C13H14O6 in P-1 / r2SCAN+rVV10 / electron effective mass m_n* (density of states): 7.3 m_0 / conduction-band effective DOS at 300 K: 4.9e+20 per cm³ / energy separation between the two lowest conduction bands: 0.04 eV / effective mass of holes: 9.0 m_0 / hole DOS effective mass: 7.8 m_0 / hole effective density of states (Nv) at 300 K: 5.4e+20 per cm³
MgFeO4B warwickite / r2SCAN+U / electron effective mass m_n* (density of states): 28 m_0 / conduction-band effective DOS at 300 K: 3.6e+21 per cm³ / CB1–CB2 separation within the CBM spin channel: 0.00 eV / effective mass of holes: 3.5 m_0 / hole DOS effective mass: 6.1 m_0 / hole effective density of states (Nv) at 300 K: 3.8e+20 per cm³
NiSnB2O6 in R-3 / r2SCAN+U / electron effective mass m_n* (density of states): 0.43 m_0 / conduction-band effective DOS at 300 K: 7.1e+18 per cm³ / CB1–CB2 separation within the CBM spin channel: 0.60 eV / spin splitting between the conduction band edges: 0.08 eV / effective mass of holes: 1.8 m_0 / hole DOS effective mass: 3.5 m_0
HfBi2CaO6 in R3 / DFT (r2SCAN) / electron effective mass m_n* (density of states): 2.0 m_0 / conduction-band effective DOS at 300 K: 6.9e+19 per cm³ / energy separation between the two lowest conduction bands: 0.63 eV / effective mass of holes: 8.6 m_0 / hole DOS effective mass: 19 m_0 / hole effective density of states (Nv) at 300 K: 2e+21 per cm³